a fit to the RPA's screening (on r²SCAN's bands) run on Sb4S5 (space group P21) finished: inverse screening length = 1.18 Å⁻¹
a fit to the RPA's screening (on r²SCAN's bands) run on HgGeSiO5 (space group C2/c) finished: inverse screening length = 1.44 Å⁻¹
a fit to the RPA's screening (on r²SCAN's bands) run on Pb2ZrTiO6 (space group R3m) finished: inverse screening length = 1.39 Å⁻¹